Computed values

Compound, Space group, Case, Functional, Remark, Result
K₈At₅Br₃, "R3̄m, #166", "Hᵢ center, at the defect's most favorable μ limit", r2SCAN+rVV10 with HSE06 band edges, -, "formation energy (charge +1, Fermi level at VBM) 0.76 eV; formation energy (charge 0, Fermi level at VBM) 2.71 eV; formation energy (charge -1, Fermi level at VBM) 4.96 eV"
Nb₂OF₈, "P2/c, #13", "Fᵢ center, at the defect's most favorable μ limit", r2SCAN+rVV10 with HSE06 band edges, -, "formation energy (charge 0, Fermi level at VBM) 1.96 eV; formation energy (charge -1, Fermi level at VBM) 4.46 eV"
ordered In₁.₅Ga₀.₅O₃, "Ia3̄, #206", "Cl_O center, at the defect's most favorable μ limit", r2SCAN with HSE06 band edges, further charges may be stable, "formation energy (charge 0, Fermi level at VBM) 2.01 eV"
ZnPtF₆, "R3̄, #148", "Li_Zn center, at the defect's most favorable μ limit", r2SCAN with HSE06 band edges, further charges may be stable, "formation energy (charge 0, Fermi level at VBM) 0.39 eV; formation energy (charge -1, Fermi level at VBM) 1.87 eV"
rhombohedral lanthanum oxide fluoride, "R3̄m, #166", "Fᵢ center, at the defect's most favorable μ limit", r2SCAN with HSE06 band edges, -, "formation energy (charge -1, Fermi level at VBM) 2.84 eV"
Sr₂Sn, "Pnma, #62", "C_Sn center, at the defect's most favorable μ limit", r2SCAN with HSE06 band edges, -, "formation energy (charge +2, Fermi level at VBM) 2.67 eV; formation energy (charge +1, Fermi level at VBM) 2.66 eV; formation energy (charge 0, Fermi level at VBM) 2.38 eV"
TlLuTe₂, "R3̄m, #166", "F_Te center, at the defect's most favorable μ limit", r2SCAN+rVV10 with HSE06 band edges, -, "formation energy (charge +1, Fermi level at VBM) 1.49 eV; formation energy (charge 0, Fermi level at VBM) 2.02 eV; formation energy (charge -1, Fermi level at VBM) 3.22 eV"
NdCuS₂, "P2₁/c, #14", "V_S center, crystallographic site 4e at (0.41, 0.12, 0.72), synthesis conditions most favoring the defect", r2SCAN with HSE06 band edges, -, "formation energy (charge +2, Fermi level at VBM) 0.61 eV; formation energy (charge +1, Fermi level at VBM) 1.80 eV; formation energy (charge 0, Fermi level at VBM) 2.65 eV; formation energy (charge -1, Fermi level at VBM) 4.54 eV; formation energy (charge -2, Fermi level at VBM) 6.55 eV"
La3ZnGaSe7, P63, "Zr on La's site, in the growth that favours it most", r2SCAN+rVV10 with HSE06 band edges, further charges may be stable, "formation energy (charge +1, Fermi level at VBM) 0.46 eV; formation energy (charge 0, Fermi level at VBM) 1.96 eV; formation energy (charge -1, Fermi level at VBM) 3.91 eV; formation energy (charge -2, Fermi level at VBM) 5.85 eV; formation energy (charge -3, Fermi level at VBM) 8.43 eV"
AgCuGeSe₃, "Cc, #9", "Sb_Ge center, at the defect's most favorable μ limit", r2SCAN with HSE06 band edges, -, "formation energy (charge -1, Fermi level at VBM) 1.45 eV"
cristobalite-like GeSe2, I-42d, "O on Se's site, in the growth that favours it most", r2SCAN+rVV10 with HSE06 band edges, -, "formation energy (charge 0, Fermi level at VBM) 0.71 eV; formation energy (charge -2, Fermi level at VBM) 4.94 eV"
lanthanum copper oxyselenide (LaCuOSe), "P4/nmm, #129", "F_Se center, at the defect's most favorable μ limit", r2SCAN with HSE06 band edges, -, "formation energy (charge +1, Fermi level at VBM) 1.38 eV; formation energy (charge 0, Fermi level at VBM) 2.90 eV; formation energy (charge -1, Fermi level at VBM) 3.51 eV"
CuAlTe2, I-42d, "Al on Cu's site, in the growth that favours it most", r2SCAN+rVV10 with HSE06 band edges, further charges may be stable, "formation energy (charge -4, Fermi level at VBM) 11.04 eV"
Mg₂CdZn₂Te₅, "I4̄m2, #119", "Al_Mg center, at the defect's most favorable μ limit", r2SCAN+rVV10 with HSE06 band edges, further charges may be stable, "formation energy (charge +1, Fermi level at VBM) -1.05 eV; formation energy (charge -1, Fermi level at VBM) 3.42 eV"
Ag₂CdSnS₄, "Pc, #7", "V_Cd center, at the defect's most favorable μ limit", r2SCAN+rVV10 with HSE06 band edges, -, "formation energy (charge +2, Fermi level at VBM) 1.99 eV; formation energy (charge 0, Fermi level at VBM) 1.77 eV; formation energy (charge -2, Fermi level at VBM) 3.23 eV"
Cu₂BeSiTe₄, "I4̄2m, #121", "V_Cu center, at the defect's most favorable μ limit", r2SCAN+rVV10 with HSE06 band edges, -, "formation energy (charge 0, Fermi level at VBM) 0.34 eV; formation energy (charge -1, Fermi level at VBM) 0.38 eV"